At the GGA-PBEsol level, BaScCuTe₃ [Cmcm] shows a minimum optical phonon frequency ω_min at the Γ point (imaginary modes negative) of 40.51 cm-1, an isotropically averaged linear thermal expansion coefficient (TEC) at room temperature of 16.33 ×10⁻⁶ K⁻¹, a thermodynamic Grüneisen parameter γth at room temperature of 1.493, a heat capacity Cp at room temperature of 148.68 J/(mol K) and an entropy (298.15 K) of 263.10 J/(mol K).